Simulation summary

We ran r²SCAN+rVV10 on RbCu$_{2}$F$_{6}$ (I4$_{1}$/amd) and found that its ΔH$_{f}$ is -2.1 eV per atom.
We ran r²SCAN+U on ZnCr$_{2}$O$_{7}$ (I-4) and found that its ΔH$_{f}$ is -1.6 eV per atom.
When LiTl$_{2}$CoF$_{6}$ (P-3m1) is calculated with r²SCAN+U, the ΔH$_{f}$ is -2.3 eV per atom.
We ran GGA-PBEsol on YCd$_{2}$ (P6/mmm) and found that its ΔH$_{f}$ is -0.4 eV per atom.
We ran r²SCAN+rVV10 on K$_{4}$ZnSb$_{2}$ (R-3m) and found that its ΔH$_{f}$ is -0.5 eV per atom.
We ran r²SCAN+rVV10 on ScZr (Fd-3m) and found that its ΔH$_{f}$ is 0.1 eV per atom.
We ran r²SCAN on UHf$_{4}$N$_{5}$ (I4/m) and found that its ΔH$_{f}$ is -1.8 eV per atom.
When MnCl3 (P31) is calculated with r²SCAN+rVV10, the ΔH$_{f}$ is -1.4 eV per atom.
When MoP (Pnma) is calculated with r²SCAN, the ΔH$_{f}$ is -0.6 eV per atom.
When SrSm$_{2}$Al$_{2}$O$_{7}$ (I4/mmm) is calculated with r²SCAN, the ΔH$_{f}$ is -3.5 eV per atom.
When K$_{4}$HCl$_{2}$ (R-3m) is calculated with r²SCAN+rVV10, the ΔH$_{f}$ is -1.4 eV per atom.
When K$_{4}$ICl$_{3}$ (Pm-3m) is calculated with r²SCAN+D4, the ΔH$_{f}$ is -2.1 eV per atom.
When CaYBC$_{2}$ (P2$_{1}$/m) is calculated with r²SCAN, the ΔH$_{f}$ is -0.5 eV per atom.
We ran r²SCAN on ScZrCoSi (Amm2) and found that its ΔH$_{f}$ is -0.6 eV per atom.
When ZrMoPd$_{6}$ (P4/mmm) is calculated with r²SCAN, the ΔH$_{f}$ is -0.4 eV per atom.
When AgBi$_{2}$VO$_{6}$ (Cc) is calculated with r²SCAN, the ΔH$_{f}$ is -1.6 eV per atom.
When KAgTe (Pnma) is calculated with r²SCAN+rVV10, the ΔH$_{f}$ is -0.7 eV per atom.
When Mo$_{4}$Se$_{7}$S (R3m) is calculated with PBE+D3(BJ), the ΔH$_{f}$ is -0.7 eV per atom.
When Ag$_{2}$In$_{2}$GeS$_{6}$ (Cc) is calculated with r²SCAN+rVV10, the ΔH$_{f}$ is -0.5 eV per atom.
We ran r²SCAN on CaOs$_{2}$Si$_{2}$ (I4/mmm) and found that its ΔH$_{f}$ is -0.6 eV per atom.
We ran r²SCAN+D4 on AgAuH$_{2}$S$_{2}$ (Cmme) and found that its ΔH$_{f}$ is -0.1 eV per atom.
When RbScS$_{2}$ (R-3m) is calculated with GGA-PBEsol, the ΔH$_{f}$ is -1.8 eV per atom.
We ran GGA-PBE on La$_{5}$Fe$_{3}$O$_{12}$ (P1) and found that its ΔH$_{f}$ is -2.6 eV per atom.
When AgCd$_{2}$InS$_{4}$ (Pmn2$_{1}$) is calculated with r²SCAN, the ΔH$_{f}$ is -0.7 eV per atom.
When GeIn (Pm-3m) is calculated with GGA-PBE, the ΔH$_{f}$ is 0.2 eV per atom.
We ran r²SCAN+rVV10 on Zn$_{2}$In$_{2}$S$_{5}$ (R3m) and found that its ΔH$_{f}$ is -0.8 eV per atom.
When SrBe(OH)$_{4}$ (C2) is calculated with r²SCAN+rVV10, the ΔH$_{f}$ is -1.9 eV per atom.
When Fe$_{12}$Sn$_{3}$Sb (P-6m2) is calculated with r²SCAN, the ΔH$_{f}$ is 0.1 eV per atom.
We ran r²SCAN+rVV10 on BaSbF (P4/nmm) and found that its ΔH$_{f}$ is -2.5 eV per atom.
When IrSBr$_{5}$ (P-1) is calculated with r²SCAN+rVV10, the ΔH$_{f}$ is -0.3 eV per atom.
We ran r²SCAN on cubic quadruple perovskite SrMn$_{7}$O$_{12}$ and found that its ΔH$_{f}$ is -2.2 eV per atom.
When Rb$_{3}$TlCl$_{4}$ (R-3m) is calculated with r²SCAN+rVV10, the ΔH$_{f}$ is -2.0 eV per atom.